First-principles data

Compound & Space group & Functional & Remark & Result \\
\hline
Na3AsO2S2 & Cm & r2SCAN+rVV10 & - & total magnetic moment 0.00 μB/formula unit \\
pyrite-type PtN2 & - & r2SCAN+rVV10 & - & magnetic moment per formula unit 0.00 μB \\
Al4Mn4SiGe3 & I4mm & DFT-HSE06 & another spin order may be lower & magnetic moment per formula unit 13.95 μB \\
Be2GeSiN4 & I-4 & r2SCAN+rVV10 & - & magnetic moment 0.00 μB per formula unit \\
SrZnF4 & I41/a & r2SCAN+rVV10 & - & magnetic moment per formula unit 0.00 μB \\
CrKO2 & Fd-3m & r2SCAN+U & - & magnetic moment 3.0 μB/formula unit \\
Mn2FeZnC & P4/mmm & DFT-r2SCAN & - & total spin moment per formula unit 0.00 μB \\
H4MnO2BrCl & Cm & optB86b-vdW & not the ground state & total magnetic moment 5.00 μB/formula unit \\
Mg3N2 & Ia-3 & DFT-r2SCAN & - & total magnetic moment per formula unit 0.00 μB \\
Al2AuCuTe4 & I-42m & DFT-r2SCAN & - & net magnetic moment 0.00 μB per formula unit \\
H2Cl2O5 & P2_1/m & r2SCAN+D4 & - & total spin moment 0.00 μB per formula unit \\
ZrGa5La3O14 & P321 & DFT-r2SCAN & - & magnetic moment 0.00 μB/formula unit \\
Cd2Se2O7 & Cm & r2SCANh & - & net magnetic moment 0.00 μB/formula unit \\
YbCsS2 & P6_3/mmc & r2SCAN+rVV10 & - & magnetic moment 0.00 μB per formula unit \\
TiGaCs2Cl6 & Immm & r2SCAN+U+rVV10 & - & net magnetic moment 0.00 μB per formula unit \\
Ni6IrCu & I41/amd & DFT-r2SCAN & - & total magnetic moment 4.60 μB/formula unit \\
AlMoFe2 & Fm-3m & DFT-r2SCAN & - & magnetic moment 0.00 μB/formula unit \\
VHfO4 & I-4m2 & DFT-r2SCAN & another spin order may be lower & total magnetic moment per formula unit 1.00 μB \\
V16PbAg8Ca3O48 & P422 & r2SCANh & - & magnetic moment per formula unit 0.00 μB \\
NbCoRhAl & F-43m & DFT-r2SCAN & - & total spin moment 2.0 μB per formula unit \\
VS2 & P6_3/mmc & revTPSS & other calculations of this phase find no net moment & net moment per formula unit 0.71 μB \\
Ni3Pt & R-3m & HISS & - & total spin moment 3.31 μB/formula unit \\
InTe & P6_3/mmc & DFT-r2SCAN & - & magnetic moment 0.00 μB/formula unit \\
La8SiTe4S3 & R-3m & r2SCAN+rVV10 & - & net magnetic moment 0.00 μB per formula unit \\
Heusler MnCo2Ge & - & DFT-r2SCAN & - & total magnetic moment 5.02 μB per formula unit \\
Ga8Zn16PO16N7 & Pm & B3LYP & - & total spin moment per formula unit 0.00 μB \\
Zr6C5O & C2/m & DFT-r2SCAN & - & net magnetic moment per formula unit 0.00 μB \\
Mo2Ti3Sc5B14C3 & P3m1 & DFT-r2SCAN & - & net moment per formula unit 0.00 μB \\
RuBr3 & C2/m & DFT-HSE06 & another spin order may be lower & total spin moment 1.0 μB/formula unit \\
D03 AlFe3 & - & DFT-PBE & - & net moment 6.01 μB/formula unit \\
NH4SbS2 & C2/c & r2SCAN+rVV10 & - & magnetic moment per formula unit 0.00 μB \\
VTiO3 & R3c & DFT (LDA) & - & magnetic moment 0.00 μB/formula unit \\